Compound; Symmetry; Method; Unit cell volume [Å³]; Number of atoms in the cell; Volume per atom [Å³]
BaSnO2; P21/c; DFT-PBEsol; 310.7; 16; 19.42